According to DFT-HSE06, cubic Laves phase Co2Ti has a lowest zone-centre optic mode frequency (negative when imaginary) of -77.60 cm⁻¹.
According to DFT-r2SCAN, Ag5BiF8 (I-4) has an optical dielectric constant of 3.83, an ionic dielectric constant of 13.3, a n of 1.96, a birefringence Δn of 0.031, a reflectivity below the band gap of 0.105 and an electronic part of the polarisability (α_el) of 22.7 Å³ per formula unit.
At the DFT-r2SCAN level, intermetallic ScZr2 (#12) shows a resistivity–mean free path product along the worst axis of 30.0 ×10⁻¹⁶ Ω m².
According to DFT-r2SCAN, CaCu6Zn6 (Immm) has a mean net atomic charge of Ca from Bader analysis of 1.38 e, a mean net atomic charge of Cu from Bader analysis of -0.27 e and a mean net atomic charge of Zn from Bader analysis of 0.04 e.
According to r²SCAN+rVV10, the (010) surface of Sr3Pd4Bi4 (Immm) (ending in Sr3Pd4Bi4 over Sr3Pd4Bi4) has a direction-averaged surface stress (tensile positive) of 0.7 N/m.
According to DFT-HSE06, a chromium substitutional on silicon (Cr_Si) (site 3 of 3) in SrSiO3 (#2) (substitution level 1/6) has a theoretical largest energy gap near the Fermi level of 4.007 eV, a theoretical gap between the highest occupied and lowest unoccupied levels of 4.007 eV, a total spin moment m_s of the cell of 2 μB and a largest single-site spin moment (m_max) of 1.589 μB.
At the r²SCAN+rVV10 level, LaSb3Se6 (#11) shows an energy above the hull (EAH) of 10 meV/atom, a cohesive energy of the solid of 3.68 eV/atom, a crystal density of 5.64 g/cm3 and a SOC-corrected formation energy of -0.791 eV/atom.
At the PBE0 level, copper hafnium vanadium oxide (CuHf3V8O24) (#2) shows a crystal density of 4.78 g/cm3 and a formation energy with respect to competing phases of 50 meV/atom.
According to r²SCAN+rVV10, C13H8BrClFNO (#2) has an electron effective mass m_e* at 14° to [1−11] of 3.1 mₑ, an electron mass in a direction 25° away from the perpendicular to the b–c plane of 11 mₑ and an electron effective mass m_e* at 20° to [011] of 27 mₑ.
According to DFT-r2SCAN, neodymium molybdenum oxide (Nd2MoO6) (#142) has a mean net atomic charge of Nd from Bader analysis of 2.23 e, a mean net atomic charge of Mo from Bader analysis of 2.76 e and a mean net atomic charge of O from Bader analysis of -1.20 e.
According to r²SCAN+rVV10, Rb2USb2Se6 (C2/m) has an effective mass of electrons of 30.00 mₑ.
At the r²SCAN+U level, chromium zirconium oxide (CrZrO4) (#1) shows a C11 of 284 GPa, a C12 of 156 GPa, a C13 of 164 GPa, a C22 of 322 GPa, a C23 of 148 GPa and a C33 of 315 GPa.
At the r²SCAN+D3(BJ) level, Mo2Se3Te (C2/m) shows an E_f of -0.63 eV/atom.
According to DFT-r2SCAN, intermetallic CsRb2KAu4 (#166) has a ΔE(VB1–VB2) of 1.85 eV.
According to r²SCAN+rVV10, Ca4SbS2 (Cmcm) has a magnitude of e²qQ/h at the S site of 2.65 MHz and a max. NQR freq. (S) of 1.34 MHz.
According to r²SCAN+rVV10, cesium thallium selenide (Cs3TlSe3) (#12) has a Cs 5p electron count per atom (filled states) of 6.0, a centroid of the occupied Cs 5p PDOS (E_VBM = 0) of -7.92 eV, a Tl 6s electron count per atom (filled states) of 1.2, a centroid of the occupied Tl 6s PDOS (E_VBM = 0) of -5.74 eV, a Tl 6p electron count per atom (filled states) of 1.6 and a Se 4p electron count per atom (filled states) of 5.0.
According to r²SCAN+rVV10, barium lanthanum selenide (Ba4LaSe5) (#139) has a shear modulus of 25.6 GPa, a Young's modulus E of 64.8 GPa, a lateral contraction ratio ν of 0.26, a crystal density of 5.27 g/cm3, a hydrostatic bulk modulus of 45.8 GPa and a universal anisotropy index A^U of 1.6.
According to DFT-r2SCAN, intermetallic VFe14Ga (#65) has an EFG V_zz (V) of 2.97 ×10²¹ V/m², a vanadium electric field gradient (EFG) asymmetry parameter of 0.47, a magnitude of e²qQ/h at the V site of 3.74 MHz, a max. NQR freq. (V) of 0.783 MHz, an EFG V_zz (Ga) of 0.91 ×10²¹ V/m² and a gallium electric field gradient (EFG) asymmetry parameter of 0.84.
According to HSE06+SOC, holes in LaZnSbO (P4/nmm) has a (S²σ/τ)_max at T = 300 K of 7.2 ×10¹⁰ W/(m K² s), a (S²σ/τ)_max at T = 600 K of 25 ×10¹⁰ W/(m K² s) and a (S²σ/τ)_max at T = 900 K of 46 ×10¹⁰ W/(m K² s).
At the r²SCAN-L level, intermetallic VFe (#129) (remark: doubtful) shows an E_f of -0.14 eV/atom.
According to r²SCAN+rVV10 shifted to the HSE06 gap, USe2I2 (#2) has a refractive index at 589 nm at 14° to the c axis of 2.39, a RI at 589 nm (vibration direction 24° from b) of 2.57 and a n (λ = 589 nm, E at 59° to a) of 2.64.
According to DFT-r2SCAN, scandium manganese carbide (ScMn2C2) (#70) has a site-projected magnetic moment of Sc of -0.05 μB, a site-projected magnetic moment of Mn of 1.23 μB and a site-projected magnetic moment of C of -0.12 μB.
According to r²SCAN+U+rVV10, beryllium iron bromide (BeFe2Br8) (#1) has a separation of the two highest valence bands in the VBM spin channel of 0.03 eV.
At the DFT-r2SCAN level, the 193Ir Mössbauer spectrum of Sc2IrGa (P4/mmm) shows an Ir isomer shift relative to Ir metal of 1.25 mm/s.